Calculations on P3̄m1 Ba₅Ta₄O₁₅(0001) covered by I4̄2d SiO₂(101) with r²SCAN+rVV10 yield a d_min (film–substrate) of 2.71 Å.
With r²SCAN, we obtain for Ca₄Cu₂Ga₃ [#12] a width of the hyperbolic region of 0.00 eV and a mean interband ε″ (800–2500 nm) of 37.
With GGA-PBEsol, we obtain for ScPtIn₂ [#139] an elastic tensor component C44 of 42.18 GPa, a Poisson's ratio (Hill) of 0.357, a polycrystalline longitudinal elastic wave velocity vl of 3.509 km/s, a transverse wave speed cT in a polycrystalline solid of 1.653 km/s and a Debye characteristic temperature from elastic data of 204.6 K.
With r²SCAN shifted to the HSE06 gap, we obtain for K₃BiPu₂O₉ [#8] a n(589 nm) at 34° from the a axis of 2.33, a RI at 589 nm (35° from the c axis) of 2.77 and a n (E ∥ b, λ = 589 nm) of 2.78.
Calculations on Mg9Ga2O12 [C2/m] (no spin) with r²SCAN yield a formation energy from the elements of -2.75 eV/atom.
Calculations on Mg₃Cd₂ZnTe₆ [#156] with GGA-PBEsol (remark: doubtful) yield a mean high-frequency relative permittivity of 7.041, a mean phonon thermal conductivity κph at a temperature of 300 K of 3.752 W m⁻¹ K⁻¹, a lattice thermal conductivity perpendicular to the c axis at 300 K of 4.321 W m⁻¹ K⁻¹, a c-axis lattice thermal conductivity at 300 K of 2.615 W m⁻¹ K⁻¹, a mean phonon thermal conductivity κph at 300 K, excluding phonon-isotope scattering of 3.827 W m⁻¹ K⁻¹ and a mean long-wavelength refractive index of 2.653.
With PET-OMAD-S+D3(BJ) (machine-learned potential), we obtain for TlGaSeTe [R3m] a formation energy from the elements of -0.16 eV/atom.
With r²SCAN, we obtain for NaLa₄In₂N₃ [#166] an energy relative to the most stable decomposition products of 109 meV atom⁻¹ and a total DOS at the Fermi energy of 0.45 per eV per atom.